Ge$_2$SiO$_6$ (P$\bar{3}$1m, #162) by r2SCAN -> ΔE$_f$ -1.97 eV per atom
PtNaB (Pbam, #55), wavelength: 633, thickness: 10 by PBEsol -> yellowness (b*) -17, chroma √(a*² + b*²) 17, fraction of incident solar radiation absorbed by a flat surface 59 %, visible light transmittance of a film 10 nm thick 70 %, width of the spectral range with hyperbolic behavior 0.18 eV, reflectance difference between polarizations at 633 nm 11 points
CeBiSe2F2 (R-3m) by r2SCAN+rVV10 -> calculated direct gap E$_g$^dir 0.86 eV
Cd$_2$MgY (Fm$\bar{3}$m, #225) by PBEsol -> mass density 6.29 g/cm^3, N(E$_F$) 0.35 per eV per atom
ordered ZnS$_{0.5}$Te$_{0.5}$ (P3m1, #156), +2% biaxial strain parallel to (0001) by HSE06@PBE -> calculated electronic band gap 1.09 eV [experiment: unstrained ZnS0.5Te0.5 (alloy): band gap = 2.36 eV]
K$_4$SiO$_4$ (C2/c, #15), start: r²SCAN by GW (G0W0@r2SCAN) -> calculated electronic band gap 5.86 eV
PrNiGe (P4/nmm) by PBEsol (remark: 4f moments left out) -> total magnetic moment per atom 0.00 Bohr magnetons per atom
CrAl$_2$NiO$_6$ (P1, #1) by r2SCAN+U -> mean atomic volume 9.0 Å3/atom
WPbO$_4$ (I4$_1$/amd, #141) by r2SCAN -> mass density 7.26 g/cm^3, ΔE vs. competing phases 53 meV per atom, energy of cohesion 5.72 eV per atom [experiment: WPbO4 (I41/a): density = 8.24 g/cm³]
Al$_3$Ni$_2$Ca (P6/mmm, #191) by PBEsol -> mass density 4.14 g/cm^3, N(E$_F$) 0.67 per eV per atom
B2 CoFe by PBE -> total magnetic moment per atom 2.27 Bohr magnetons per atom [experiment: saturation moment per atom = 2.5 μB (0 K)]
Bi$_4$TeS$_2$ (R$\bar{3}$m, #166) by rev-vdW-DF2 -> total magnetic moment per atom 0.00 Bohr magnetons per atom
YSbSe (P4/nmm, #129) by rev-vdW-DF2 -> mean atomic volume 25.2 Å3/atom
antifluorite K$_2$Se by HSE06@PBE -> calculated electronic band gap 2.95 eV
GaTbLi$_2$ (Fm$\bar{3}$m, #225), temperature: 300, doping: 20 by scattering in proportion to the density of states in PBEsol with spin-orbit coupling -> n-type Seebeck coefficient S (n = 10²⁰ cm⁻³, T = 300 K, scattering rate ∝ DOS) -29 μV/K, thermoelectric power for 10²⁰ holes/cm³ at 300 K in the DOS scattering model -27 μV/K
AuRbCl$_2$ (C2/m, #12) by r2SCAN+rVV10 -> total magnetic moment per atom 0.00 Bohr magnetons per atom